Computed values

Zn(NO3)2 (space group R-3) was studied in r2SCAN, where its isochoric heat capacity (50 K) equals 31.5 J/(mol K), its isochoric heat capacity (100 K) equals 75.6 J/(mol K), its isochoric heat capacity (200 K) equals 114.3 J/(mol K), its isochoric heat capacity (298 K) equals 137.7 J/(mol K), its isochoric heat capacity (600 K) equals 183.6 J/(mol K) and its isochoric heat capacity (1000 K) equals 206.1 J/(mol K).
Within PBEsol+DMFT, ScHfRuCo (space group P4mm) is found to have an electronic heat capacity coefficient γ of 4.856 mJ/(mol K²).
Within r2SCAN, KPtGe2 (space group Cmcm) is found to have an energy above hull of 16 meV/atom, a cohesive energy of 3.96 eV/atom, a states at Fermi level of 0.34 per eV per atom, an unenhanced Sommerfeld coefficient of 3.24 mJ/(mol K²), a density of 6.75 g/cm³ and a formation energy with spin-orbit coupling of -0.373 eV/atom.
Within PBEsol+DMFT, the (010) surface of PtNiGe2 (space group P21/m) (3.6 Å film) is found to have an electronic heat capacity coefficient γ of 7.636 mJ/(mol K²).
Sc3Ru2Al intermetallic (space group P4/mmm) was studied in r2SCAN, where its energy above hull equals 3 meV/atom, its cohesive energy equals 5.33 eV/atom, its states at Fermi level equals 0.47 per eV per atom, its unenhanced Sommerfeld coefficient equals 6.72 mJ/(mol K²) and its density equals 5.79 g/cm³.
Within PBEsol+DMFT, Nb8Mo intermetallic (space group I4/mmm) is found to have an electronic heat capacity coefficient γ of 30.573 mJ/(mol K²).
Within r2SCAN+rVV10, amorphous In50Ga35Zn9Al6 oxide (remark: a learned potential made the glass) is found to have a vibrational entropy at 300 K of 2.55 k_B per atom and a zero-point energy of 65.5 meV/atom.
Within r2SCAN, harmonic, at constant volume, Sr2GaTaO6 (space group I4/m) is found to have a harmonic heat capacity at 298 K by r2SCAN of 199 J/(mol K).
Within PBEsol+DMFT, a (100)-oriented surface of barium iron cobalt phosphide (BaFeCoP2) (space group I-4m2) (5.6 Å thick layer) is found to have an electronic heat capacity coefficient γ of 17.335 mJ/(mol K²).
Within PBEsol+DMFT, Tl2VI5Br (space group I4mm) is found to have an electronic heat capacity coefficient γ of 74.538 mJ/(mol K²).
Ca14LaMg intermetallic (space group P4/mmm) was studied in r2SCAN, where its energy above hull equals 40 meV/atom, its cohesive energy equals 2.15 eV/atom, its states at Fermi level equals 0.88 per eV per atom, its unenhanced Sommerfeld coefficient equals 33.1 mJ/(mol K²) and its density equals 1.81 g/cm³.
Within r2SCAN, Sr2MgPd4In3 intermetallic (space group P-4m2) is found to have an energy above hull of 47 meV/atom, a cohesive energy of 3.56 eV/atom, a states at Fermi level of 0.47 per eV per atom, an unenhanced Sommerfeld coefficient of 11.1 mJ/(mol K²) and a density of 6.92 g/cm³.